First-principles data

## TaNbVW intermetallic (space group Pmmm)
r2SCAN results
(ρλ)_max (worst transport axis): 13.7 ×10⁻¹⁶ Ω m²

## Y2Ni2Ag3 intermetallic (space group Cmmm)
r2SCAN results
stiffness coefficient c11: 117 GPa
stiffness coefficient c12: 69.5 GPa
stiffness coefficient c13: 77.0 GPa
stiffness coefficient c22: 161 GPa
stiffness coefficient c23: 62.4 GPa
stiffness coefficient c33: 104 GPa